Simulation summary

Cu₂CdGeSeS₃ in Cm, monoclinic | r²SCAN (remark: without LO-TO splitting) | highest-frequency Γ mode without LO–TO splitting: 364 cm-1
CoMo in Pm3̄m, cubic | r²SCAN (remark: not the ground state; doubtful) | Fermi velocity averaged over the Fermi surface: 5.046 10⁵ m/s
Pt₃Al in R3̄m, rhombohedral | HSE12s | mean density of states in a window of roughly ±0.4 eV centred on EF: 0.482 states/eV per atom
interface between Pb(001) and NaTaO₃(120) (orthorhombic perovskite type) | r2SCAN+rVV10 (remark: this method failed a lab check: a work of adhesion's change between two substrates) | W_sep: 0.29 J/m2 | work of adhesion (lesser of the work of separation and twice the metal surface energy): 0.29 J/m2 | wetting angle: 113 deg
In2AlP2As in P-3m1 | PBEsol | lowest zone-centre optic mode frequency (negative when imaginary): 83.82 cm-1 | basal-plane ρe-ph at 300 K: 38.31 μΩ·cm | ρc (phonon-limited, 300 K): 40.08 μΩ·cm | EPC constant λ: 0.880 | conduction-electron mean free path at 300 K: 3.694 nm
Cs₂LaPu₃O₁₂ in C2/m, monoclinic | r2SCAN shifted to the HSE06 gap | calculated absorption onset relative to the band gap: 0.24 eV | direct absorption onset at α = 10 μm⁻¹: 3.13 eV | coefficient of direct absorption for 589 nm light: 0.00 per μm | photovoltaic efficiency limit of a 0.5 μm film from direct optical transitions: 7.7 %
Gd₂CoGe₂(001) slab in C2/m, monoclinic, terminated by Gd over Ge | r²SCAN | direction-averaged surface stress (tensile positive): 1.6 N/m
Nb₂Ru₃Ir₃ in Pmmm, orthorhombic | r²SCAN | single-crystal elastic constant C11: 446 GPa | single-crystal elastic constant C12: 247 GPa | single-crystal elastic constant C13: 250 GPa | single-crystal elastic constant C22: 455 GPa | single-crystal elastic constant C23: 247 GPa | single-crystal elastic constant C33: 439 GPa
MnSnRuO6 in P42nm | r2SCAN+U | n(Mn 3d) per atom summed over filled states: 4.8 | Mn 3d-band center vs. VBM (occupied states): -5.19 eV | n(Sn 5s) per atom summed over filled states: 0.6 | Sn 5s-band center vs. VBM (occupied states): -7.89 eV | n(Sn 5p) per atom summed over filled states: 0.8 | Sn 5p-band center vs. VBM (occupied states): -5.75 eV
Sc₆TaO₁₂ in R3̄, rhombohedral | PBEsol | bulk modulus: 169 GPa
Sc4Ga2O in I4/mmm, (001) surface | r²SCAN | E_surf: 0.97 J/m2
MgCd3SeTe3 in Pmm2, +2% uniaxial strain along [010], other dimensions held | SCAN | calculated smallest direct gap: 1.134 eV